formula	symmetry	system	method	remark	net spin moment of the cell [μB]	largest spin moment on one atom [μB]
rhombohedral Al4C3	-	silicon atom occupying an aluminum lattice site (site 1 of 2), site fraction 1/16	DFT-PBEsol	doubtful	0.098	0.003
tetragonal Ba2ZrSnO6	No. 123	nitrogen atom occupying an oxygen lattice site (next to 1 Sn and 1 Zr), site fraction 1/24	DFT-r2SCAN	-	1	0.644
Si3GeSn2	Imm2	Co substituting for Si (next to 4 Sn), 1 in 15	DFT-PBEsol	doubtful: the moment doesn't fit the electron count, so bands are partly filled on this k-mesh	0.749	0.577
monoclinic GeSi15	No. 8	neutral silicon-site vacancy (site 12 of 15), 48-atom simulation cell	WC	doubtful: the moment doesn't fit the electron count, so bands are partly filled on this k-mesh	0.995	0.177
ScTeCl	-	silicon atom occupying a scandium lattice site in a sheet, with 8.33% silicon and +1% equibiaxial strain in the sheet plane	DFT-PBEsol	-	1	0.208